Calculated properties

crystal & space group & system & method & remark & result \\
\hline
rhombohedral CeInGa$_2$I$_6$ & R3, no. 146 & - & r²SCAN+U & - & valence-band effective DOS at room temperature 1.5e+19 cm^-3; energy separation to the next valence band of the same spin 0.40 eV; energy distance to the opposite-spin VBM 0.01 eV \\
tetragonal ZnCd$_2$S$_2$Se & I4mm, no. 107 & - & GGA-PBEsol & - & theoretical density 6.143 g cm⁻³; average nearest-neighbor distance ⟨d$_{NN}$⟩ 2.560 Å; cell parameter a 3.828 Å; cell length c 15.98 Å; average nearest-neighbor distance at the 6-coordinate Zn site 2.654 Å \\
MgHgSe2 & Pna21 & - & HSE & - & electronic part of the relative permittivity (ε$_{el}$) 6.01; refractive index 2.45; birefringence magnitude 0.028; below-gap reflectance 0.177; α$_e$ 16.4 Å³ per formula unit \\
cubic PrMgNi$_4$ & F$\bar{4}$3m, no. 216 & - & r²SCAN & - & Pr site magnetic moment without 4f moments -0.04 Bohr magnetons; Ni site magnetic moment without 4f moments 0.23 Bohr magnetons \\
cubic ruthenium monosilicide (110) with a tetragonal Nb$_4$O$_5$(100) overlayer & - & - & r²SCAN+rVV10 & this method failed a lab check: work of separation & work per unit area to separate the interface into two free surfaces 4.01 J/m2 \\
orthorhombic Ti$_2$Si$_3$C$_5$ & Imm2, no. 44 & - & GGA-PBEsol & - & G$_{VRH}$ 92.98 GPa; Young's modulus (Voigt–Reuss–Hill average) 240.7 GPa; Poisson's ratio from the Hill-averaged bulk and shear moduli 0.294; aggregate compressional wave velocity V$_P$ 9.515 km s⁻¹; transverse sound velocity v$_t$ of the polycrystalline aggregate 5.137 km s⁻¹ \\
orthorhombic Y$_3$PdO & Cmcm, no. 63 & - & r²SCAN & - & principal component of the electric field gradient at the oxygen site 1.20 ×10²¹ V/m²; electric field gradient asymmetry η at the oxygen nucleus 0.51; magnitude of the O quadrupole coupling constant 0.743 MHz; highest O NQR frequency 0.213 MHz \\
monoclinic ZrSnTe$_4$ & P2/m, no. 10 & sheet, 2L & LDA & - & cleavage energy E$_{cl}$ 0.34 J/m2 \\
orthorhombic Ag$_2$TeS & Cmc2$_1$, no. 36 & - & HSE06 with spin–orbit coupling & - & intrinsic σ/τ at room temperature 7.1 ×10¹⁸ per Ω m s; intrinsic σ/τ at 600 K 9.4 ×10¹⁸ per Ω m s; intrinsic σ/τ at 900 K 13 ×10¹⁸ per Ω m s \\
orthorhombic Ni$_2$Pd$_3$Cu$_3$ & Immm, no. 71 & - & r²SCAN & - & average QTAIM atomic volume of Ni 11.1 Å3; average QTAIM atomic volume of Pd 15.3 Å3; average QTAIM atomic volume of Cu 11.0 Å3 \\
triclinic C$_9$H$_8$O$_4$S & P$\bar{1}$, no. 2 & - & r²SCAN+rVV10 & - & ΔE(VB1–VB2) 0.07 eV \\
Ru5CuAl6 & P-3m1 & spin-orbit: if heavy & r²SCAN with the coupling to phonons & - & Sommerfeld coefficient γ (r2SCAN, SOC-corrected where applicable) 12.94 mJ/(mol K²) \\
In2Al3N3P2 & R3m & -1.5% uniaxial strain along [0001] & r²SCAN & - & average strain perpendicular to the loading direction 0.425 % \\
Sr3CaMn3TiO12 & Pma2 & - & r²SCAN+U & - & formation energy relative to the convex hull 35 meV/atom; theoretical density 5.31 g cm⁻³ \\
tetragonal Ga$_2$TeS$_2$ & I4$_1$md, no. 109 & - & r²SCAN and r²SCAN+rVV10 & - & ε$_s$ 8.6 \\
cubic Cr$_6$GaAl & Pm$\bar{3}$, no. 200 & - & r²SCAN & - & bulk modulus 90 GPa \\